Compound	Symmetry	System	Functional	Remark	Result
NbS4	C2/c, no. 15	electrons	r2SCAN with spin–orbit coupling	The undoped crystal's own electrons and holes change the coefficient by 10 μV/K or more up to 10¹⁸ per cm³ at 900 K, and the second set's often at heavier doping and lower temperature too. Those values hang on the gap, and on giving electrons and holes the same relaxation time. r2SCAN usually makes a gap too narrow	absolute Seebeck coefficient S(T = 300 K) at doping level N = 1e+18 cm⁻³ -566 μV K⁻¹; absolute Seebeck coefficient S(T = 300 K) at doping level N = 1e+19 cm⁻³ -370 μV K⁻¹; absolute Seebeck coefficient S(T = 300 K) at doping level N = 1e+20 cm⁻³ -191 μV K⁻¹; absolute Seebeck coefficient S(T = 300 K) at doping level N = 1e+21 cm⁻³ -69 μV K⁻¹
Zr6CoAu2	P-62m, no. 189	-	DFT-r2SCAN	-	bulk modulus B 123 GPa
K2AgSbS4	Pnn2	Ag vacancy, site 2a at 0 0 0.51	r2SCAN+rVV10 with HSE06 band edges	further charges may be stable	(0/−) charge transition level above the VBM 0.37 eV; (0/−) charge transition level below the CBM 1.83 eV
cubic perovskite potassium magnesium fluoride	-	Ba_K defect	r2SCAN with HSE06 band edges	further charges may be stable	no. of unpaired e⁻ (charge +1) 0.00; no. of unpaired e⁻ (charge 0) 1
Ga4NP2Sb	P3m1, no. 156	-	PET-OMat-S (machine-learned potential)	-	formation energy per atom -0.11 eV atom⁻¹
cubic Cu3NbS4(110)/tetragonal CuBSe2(101) stack	-	-	r2SCAN+rVV10	-	shortest interatomic distance across the interface 2.20 Å
V3Rh	Cmcm, no. 63	-	DFT-r2SCAN	-	plasma frequency 3.78 eV; √⟨v_F²⟩ 3.54 ×10⁵ m/s; bulk resistivity × electron mean free path 13.2 ×10⁻¹⁶ Ω m²; lowest free-carrier plasma energy 3.51 eV; highest plasma frequency ωp in any direction 3.93 eV; electrical resistivity times electron mean free path (ρ·λ) for transport along the best axis 12.2 ×10⁻¹⁶ Ω m²
Mg3Si4O10(O2)	Cc, no. 9	-	r2SCAN and r2SCAN+rVV10	-	refractive index n for polarisation along θ = 9° from z, φ = 0° from x 1.533; refractive index n for polarisation along θ = 81° from z, φ = 180° from x 1.571; index of refraction for b-polarized light 1.573
(1 0 1) Pb8Bi9Te9 surface	Imm2, no. 44	-	r2SCAN+rVV10	perhaps lowered by a distortion	surface energy per unit area 0.39 J/m2
GeB2ZrS3O3	P1, no. 1	-	r2SCAN+rVV10	-	volume 17.1 A^3/atom
HfO2 with a crystalline AlMo metal gate, with 7 O/nm² at the interface	-	-	DFT-r2SCAN	a learned potential made the glass; this method failed its lab check	metal gate effective work function 3.861 eV
Cs2TlYBr6	P21/c, no. 14	-	r2SCAN+rVV10	-	closest Y–Br contact distance 2.79 Å; closest Tl–Br contact distance 3.20 Å; closest Cs–Br contact distance 3.58 Å
Ta2AgAl5	P4/mmm, no. 123	-	DFT-PBEsol	-	wavenumber of the lowest-lying optical phonon at the Brillouin zone centre (negative if imaginary) 26.20 cm-1
Sr3As4	Fdd2, no. 43	-	evGW0	-	theoretical bandgap energy 1.42 eV
CrGe2	I4/mmm, no. 139	-	SevenNet-0 (machine-learned potential)	-	c44 23.00 GPa; Voigt-Reuss-Hill Poisson ratio ν_VRH 0.372; longitudinal sound velocity vl (polycrystalline) 3.921 km/s; polycrystalline shear wave velocity 1.772 km/s; Debye temperature (elastic) 244.1 K
C9H18Cl2N6OS	P-1, no. 2	-	r2SCAN+rVV10	-	ΔE_hull 176 meV atom⁻¹; E_coh per atom 4.28 eV atom⁻¹; mass density 1.50 g/cm^3
LiBC	P63/mmc	(0001) surface	DFT-r2SCAN	-	E_vac − EF 1.52 eV
1T-Li2NiO2	-	-	WC	-	highest spin moment of any atom 1.522 Bohr magnetons
KTiSnCl6	C2/c, no. 15	-	r2SCAN+U+rVV10	-	effective mass of holes in the a direction 1.4 m_e; mh* along b 12 m_e
junction between Si0.5Ge0.4375Sn0.0625 and Si (substrate: Si0.75Ge0.25(001))	-	-	HSE06 with spin–orbit coupling	-	conduction band discontinuity ΔEc (positive if higher in Si) -0.288 eV; valence band discontinuity ΔEv (positive if higher in Si0.5Ge0.4375Sn0.0625) 0.531 eV; theoretical band gap Eg of Si0.5Ge0.4375Sn0.0625 0.719 eV; theoretical band gap Eg of Si 0.961 eV
Ca3Ni8Ag	R3m, no. 160	-	DFT-r2SCAN	-	volume magnetization μ0M 0.17 T; spin polarization at the Fermi level -40 %
CsTl2MoBr8	P2/m, no. 10	-	r2SCAN+U+rVV10	-	ΔE_hull 90 meV atom⁻¹; mass density 5.29 g/cm^3; spin-orbit-corrected formation energy per atom -0.916 eV atom⁻¹
SrCuHg2F8	P-1, no. 2	-	DFT-HSE06	-	magnitude of the largest Cu magnetic moment within atomic spheres 0.81 Bohr magnetons
KAg2PSeS3	Cm, no. 8	-	DFT-r2SCAN	-	closest P–S contact distance 2.05 Å; closest P–Se contact distance 2.23 Å; closest Ag–S contact distance 2.57 Å; closest K–S contact distance 3.20 Å
perovskite KTaO3(100)/chalcopyrite MgGeP2(001) stack	-	-	r2SCAN+rVV10	-	shortest interatomic distance across the interface 1.89 Å
NaC6	P6/mmm, no. 191	-	DFT-r2SCAN	-	net spin moment 0.00 μB per atom
Nb4CuSn	I422	-	PBEsol+DMFT	-	largest local d moment surviving at long times in the paramagnet 0.123 Bohr magnetons; maximum instantaneous local moment of a d shell 1.774 Bohr magnetons; quasiparticle mass enhancement 1.126
Cd4GeSi3SbAs7	P1, no. 1	-	r2SCAN+rVV10	-	theoretical bandgap energy 0.71 eV
VW5Mo2	I4/mmm, no. 139	-	DFT-r2SCAN	-	unscreened intraband plasma energy 7.10 eV; lowest bulk plasmon energy 15.61 eV; −Re(ε)/Im(ε) at a wavelength of 633 nm 0.05; solar absorptance of an opaque sample 37 %; fraction of daylight transmitted by a 10-nm-thick film 19 %; spectral extent of optical hyperbolicity 0.00 eV
SrBiS2F	P4/nmm, no. 129	-	rev-vdW-DF2	-	net spin moment 0.00 μB per atom
B2 CoFe	-	+2.4% biaxial strain in the (110) plane, other dimensions held	DFT-r2SCAN	-	wavenumber of the lowest-lying optical phonon at the Brillouin zone centre (negative if imaginary) 248.8 cm-1
Sr4Mn3O10	I4/mmm, no. 139	-	r2SCAN+U	-	electron effective mass m* 0.41 m_e